La3In2Ga (P-3m1, trigonal); r2SCAN meta-GGA; cell volume: 177.6 Å³; number of formula units Z: 1
Ni3Sb (Pm-3m, cubic); SevenNet-l3i5 (machine-learned potential); cell volume (4 atoms): 51.66 Å³; volume per atom: 12.91 Å³
Cs2SiCl5F (I4mm, tetragonal); SevenNet-l3i5 (machine-learned potential); cell volume: 555.5 Å³; number of formula units Z: 2
SrEuI4 (P2/m, monoclinic); r2SCAN+rVV10; cell volume: 267.7 Å³; number of atoms in the cell: 6
wurtzite zinc telluride; r2SCAN+rVV10; cell volume (Z = 2): 112.5 Å³; volume per atom: 28.12 Å³
yttrium monoselenide (YSe) (P63/mmc, hexagonal); r2SCAN meta-GGA; cell volume: 192.8 Å³; number of formula units Z: 4
TiSn (P63mc, hexagonal); DFT (PBEsol); cell volume (Z = 4): 186.7 Å³
scandium sesquioxide (Sc2O3) (P6/mmm, hexagonal); PET-OMat-S+D3(BJ) (machine-learned potential); cell volume (Z = 1): 73.92 Å³
KSc2InSe4 (P2/m, monoclinic); r2SCAN+rVV10; cell volume (Z = 1): 202.8 Å³; volume per atom: 25.35 Å³
thallous tungstate (Tl2WO4) (P-3m1, trigonal); r2SCAN+rVV10; cell volume (Z = 2): 269.9 Å³; volume per atom: 19.28 Å³
SnSiO3 (P2/c, monoclinic); DFT (PBEsol); cell volume (10 atoms): 133.1 Å³
TiTaNbAl (F-43m, cubic); r2SCAN meta-GGA; cell volume: 273.2 Å³; number of formula units Z: 4
AgGa2Al5 (Fmmm, orthorhombic); PET-MAD-S 1.6 (machine-learned potential); cell volume: 516.1 Å³; number of atoms in the cell: 32
La3As2O (Pnma); r2SCAN+rVV10; cell volume: 619.7 Å³; number of atoms in the cell: 24
Cu2Sn2P3Sb (C2, monoclinic); r2SCAN meta-GGA; cell volume (16 atoms): 365.6 Å³; volume per atom: 22.85 Å³
PbCu2O2 (C2/c); DFT (PBEsol); cell volume: 291.6 Å³; number of atoms in the cell: 20; volume per atom: 14.58 Å³
Hf2TaCo4Ge2Si2 (Imm2, orthorhombic); r2SCAN meta-GGA; cell volume (22 atoms): 301.9 Å³; volume per atom: 13.72 Å³
Fe5Ge (Cmmm, orthorhombic); r2SCAN meta-GGA; cell volume (12 atoms): 145.0 Å³
Cs2CuAmCl6 (Fm-3m, cubic); r2SCAN+rVV10; cell volume: 1133 Å³; number of formula units Z: 4; volume per atom: 28.33 Å³
Cs2PdBr5 (P4/mmm); r2SCAN+rVV10; cell volume (16 atoms): 579.5 Å³; volume per atom: 36.22 Å³
Cr2CSn (P63/mmc, hexagonal); HSE06 hybrid DFT (remark: doubtful); cell volume (Z = 2): 114.4 Å³; volume per atom: 14.30 Å³
B4P3As (P3m1, trigonal); PET-OMat-S (machine-learned potential); cell volume (8 atoms): 98.52 Å³
CdHg4S2Se3 (Imm2, orthorhombic); HSE06 hybrid DFT; cell volume: 558.7 Å³; number of atoms in the cell: 20
SiGe (Cm, monoclinic); DFT (PBE); cell volume: 439.0 Å³; number of formula units Z: 10; volume per atom: 21.95 Å³
Hf3RhCo2Al3 (P-62m, hexagonal); HSE06 hybrid DFT (remark: doubtful: it relaxed to a cell whose proportions differ from the given one's by over 8%); cell volume: 141.1 Å³; number of formula units Z: 1; volume per atom: 15.67 Å³
BaSrMgH6 (P3m1, trigonal); DFT-LDA; cell volume (Z = 1): 110.5 Å³
VPdPt (Fmm2, orthorhombic); r2SCAN meta-GGA; cell volume (Z = 16): 684.2 Å³; volume per atom: 14.25 Å³
dipotassium trimolybdate (K2Mo3O10) (C2/c, monoclinic); r2SCAN meta-GGA; cell volume: 977.4 Å³; number of formula units Z: 4
L10 MnPd; HSE06 hybrid DFT; cell volume: 30.97 Å³; number of atoms in the cell: 2
indium metal (In) (I4/mmm, tetragonal); DFT (PBE); cell volume: 55.03 Å³; number of atoms in the cell: 2
VSn2S5Se (P3m1); rVV10; cell volume (9 atoms): 201.6 Å³
SnZrO3 (Amm2, orthorhombic); HSE06 hybrid DFT; cell volume (Z = 2): 144.7 Å³